Simulation summary

NaInH4 [Cmcm] / HSE06+BSE / binding energy of the lowest direct exciton: 1.006 eV / energy of the lowest bright exciton: 4.589 eV / refractive index at 589 nm with excitons: 2.026
C₁₀H₈ [#14] / HSE06+BSE / binding energy of the lowest direct exciton: 1.352 eV / energy of the lowest bright exciton: 3.146 eV / refractive index at 589 nm with excitons: 1.965
AgNO₃ [#167] / HSE06+BSE / binding energy of the lowest direct exciton: 1.462 eV / energy of the lowest bright exciton: 2.816 eV
GeTiO₃ [#99] / HSE06+BSE / binding energy of the lowest direct exciton: 0.557 eV / refractive index at 589 nm with excitons: 2.498
AsNO [#145], cell parameters taken from PNO / HSE06+BSE / binding energy of the lowest direct exciton: 0.396 eV / energy of the lowest bright exciton: 4.156 eV / refractive index at 589 nm with excitons: 2.176
Ag2TaAsO6 [P-1] / HSE06+BSE / binding energy of the lowest direct exciton: 0.601 eV / refractive index at 589 nm with excitons: 2.049
TlK₂PO₄ [#44], (001) biaxial strain, ε = +1.5% / HSE06+BSE / binding energy of the lowest direct exciton: 1.014 eV / energy of the lowest bright exciton: 4.059 eV / refractive index at 589 nm with excitons: 1.927
wolframite-type TaScO₄ [#13], -2.4% [010] uniaxial strain / G0W0+BSE / binding energy of the lowest direct exciton: 0.651 eV / refractive index at 589 nm with excitons: 2.205
Rb2LiScF6 [Fm-3m], on the lattice of Rb2LiGaF6 / HSE06+BSE / binding energy of the lowest direct exciton: 3.036 eV / energy of the lowest bright exciton: 6.755 eV / refractive index at 589 nm with excitons: 1.582
geikielite (TiMgO₃) / HSE06+BSE / binding energy of the lowest direct exciton: 0.924 eV / energy of the lowest bright exciton: 4.357 eV / refractive index at 589 nm with excitons: 2.238 [expt.: refractive index 2.19 (geikielite (hexagonal), mean index)]
ilmenite NbLiO₃ / HSE06+BSE / binding energy of the lowest direct exciton: 0.965 eV / energy of the lowest bright exciton: 4.524 eV / refractive index at 589 nm with excitons: 2.226 [expt.: NbLiO3 (R3c): refractive index 2.29 (at 600 nm)]
Hf₂SrCa₂O₇ [#139] / HSE06+BSE / binding energy of the lowest direct exciton: 0.474 eV / refractive index at 589 nm with excitons: 1.995
Zr₂HfGeO₈ [#35] / HSE06+BSE / binding energy of the lowest direct exciton: 0.469 eV / refractive index at 589 nm with excitons: 2.131
alpha-Li₂O, +1.6% [110] uniaxial strain / HSE06+BSE / binding energy of the lowest direct exciton: 0.963 eV / energy of the lowest bright exciton: 6.062 eV / refractive index at 589 nm with excitons: 1.835 [expt.: unstrained Li2O (cubic, Fm-3m): refractive index 1.644 (at 589 nm, 298 K)]
3R beta-CuCNS, +1.6% [11-20] uniaxial strain / HSE06+BSE / binding energy of the lowest direct exciton: 0.422 eV / energy of the lowest bright exciton: 3.224 eV / refractive index at 589 nm with excitons: 2.319
NbAlO₄ [#15] / HSE06+BSE / binding energy of the lowest direct exciton: 0.496 eV / energy of the lowest bright exciton: 4.081 eV / refractive index at 589 nm with excitons: 2.410